Computed values

| Crystal | Symmetry | Theory | Result |
|---|---|---|---|
| Ba2SrAl | P4/mmm | r2SCAN | mean Bader basin volume (Ba) 38.3 Å³; mean Bader basin volume (Sr) 65.4 Å³; mean Bader basin volume (Al) 51.4 Å³ |
| RhCu2Zn | I-4m2 | r2SCAN | mean Bader basin volume (Rh) 16.2 Å³; mean Bader basin volume (Cu) 11.4 Å³; mean Bader basin volume (Zn) 11.0 Å³ |
| BaAlPbH | P3m1 | r²SCAN+rVV10 | mean Bader basin volume (Ba) 28.3 Å³; mean Bader basin volume (Al) 13.2 Å³; mean Bader basin volume (Pb) 46.3 Å³; mean Bader basin volume (H) 11.4 Å³ |
| CaIn2As | Amm2 | r²SCAN+rVV10 | mean Bader basin volume (Ca) 14.7 Å³; mean Bader basin volume (In) 27.8 Å³; mean Bader basin volume (As) 32.5 Å³ |
| Fr₂AgGa₃F₁₂ | R3̄m | r2SCAN | mean Bader basin volume (Fr) 40.3 Å³; mean Bader basin volume (Ag) 19.8 Å³; mean Bader basin volume (Ga) 6.4 Å³; mean Bader basin volume (F) 14.4 Å³ |
| SnGe₄O₉ | C2 | r2SCAN | mean Bader basin volume (Sn) 22.6 Å³; mean Bader basin volume (Ge) 7.1 Å³; mean Bader basin volume (O) 14.2 Å³ |
| Hf₃NbS₈ | R3̄m | r²SCAN+rVV10 | mean Bader basin volume (Hf) 12.0 Å³; mean Bader basin volume (Nb) 12.4 Å³; mean Bader basin volume (S) 27.1 Å³ |
| La3Au2N | C2/c | r2SCAN | mean Bader basin volume (La) 23.6 Å³; mean Bader basin volume (Au) 35.3 Å³; mean Bader basin volume (N) 15.5 Å³ |
| CaAgP | Pnma | r2SCAN | mean Bader basin volume (Ca) 13.4 Å³; mean Bader basin volume (Ag) 20.4 Å³; mean Bader basin volume (P) 26.1 Å³ |
| Ra₃MgNb₂O₉ | P3̄m1 | r2SCAN | mean Bader basin volume (Ra) 23.8 Å³; mean Bader basin volume (Mg) 5.0 Å³; mean Bader basin volume (Nb) 9.1 Å³; mean Bader basin volume (O) 13.4 Å³ |
| CaScGe | P4/nmm | r2SCAN | mean Bader basin volume (Ca) 16.2 Å³; mean Bader basin volume (Sc) 14.2 Å³; mean Bader basin volume (Ge) 44.2 Å³ |
| ErCu₃O₂(SeO₃)₂Cl | Pmmn | r²SCAN+U | mean Bader basin volume (Er) 12.7 Å³; mean Bader basin volume (Cu) 10.5 Å³; mean Bader basin volume (Se) 15.0 Å³; mean Bader basin volume (Cl) 29.8 Å³; mean Bader basin volume (O) 12.7 Å³ |
| lutetium(III) hydride | P3̄c1 | r2SCAN | mean Bader basin volume (Lu) 12.8 Å³; mean Bader basin volume (H) 7.2 Å³ |
| YNiCu₃ | Cmcm | r2SCAN | mean Bader basin volume (Y) 15.0 Å³; mean Bader basin volume (Ni) 13.8 Å³; mean Bader basin volume (Cu) 15.1 Å³ |
| SiBCNH3Cl5 | P21/m | r²SCAN+rVV10 | mean Bader basin volume (Si) 4.0 Å³; mean Bader basin volume (B) 2.5 Å³; mean Bader basin volume (C) 9.1 Å³; mean Bader basin volume (N) 15.2 Å³; mean Bader basin volume (H) 6.5 Å³; mean Bader basin volume (Cl) 32.1 Å³ |
| BaLa₃Ru | Pmmm | r2SCAN | mean Bader basin volume (Ba) 43.9 Å³; mean Bader basin volume (La) 41.3 Å³; mean Bader basin volume (Ru) 34.1 Å³ |